Computed values

With PET-OMat-S (machine-learned potential), we obtain for β-Sn (I41/amd) a unit cell volume (4 atoms) of 113.9 Å³. Calculations on Cu2TeS (P-4m2, #115) with r²SCAN yield a cell volume of 82.60 Å³ and a number of formula units Z of 1. Calculations on BaPbHf2O6 (Pmm2) with r²SCAN yield a unit cell volume (Z = 1) of 143.1 Å³ and a volume per atom of 14.31 Å³. Calculations on Pb2Cd4Se3Te3 (Cm, #8) with r²SCAN yield a cell volume V of 802.3 Å³, a number of formula units Z of 2 and a volume per atom of 33.43 Å³. Calculations on ordered AlP0.75As0.25 (Pm, #6) with GFN1-xTB (tight binding) yield a unit-cell volume of 343.2 Å³ and a number of atoms in the cell of 16. Calculations on GeTe2 (P3121) with r²SCAN yield a unit cell volume of 312.0 Å³ and a number of formula units Z of 3. Calculations on GaVO2 (C2/m, #12) with r²SCAN+U yield a unit-cell volume of 92.00 Å³ and a number of atoms in the cell of 8. With r²SCAN+rVV10, we obtain for Sr3Fe2O5(OH)2·2H2O (C2, #5) a cell volume of 430.0 Å³ and a number of formula units Z of 2. With HSE, we obtain for NbCo6Al5 (Cmmm, #65) (remark: doubtful) a conventional cell volume (Z = 2) of 292.2 Å³. With BLYP, we obtain for YRh2NiB (P4/mmm, #123) a unit cell volume of 74.13 Å³ and a number of atoms in the cell of 5. Calculations on Hf4Ni4Ga2SbAs (I-4, #82) with r²SCAN yield a cell volume V of 409.9 Å³ and a number of formula units Z of 2. Calculations on Dy4GaSbS9 (Aea2) with vdW-DF-cx yield a unit-cell volume of 2539 Å³ and a number of atoms in the cell of 120.